Calculated properties

[PBEsol] rock-salt potassium iodide (KI), at a pressure of 2 GPa: constant-pressure heat capacity (Cp) at 300 K = 50.36 J/(mol K), standard entropy at 298.15 K = 97.88 J/(mol K); vs experimental value: KI (Fm-3m) at ambient pressure: heat capacity = 52.9 J/(mol K) (298 K), standard entropy = 106.32 J/(mol K) (298.15 K)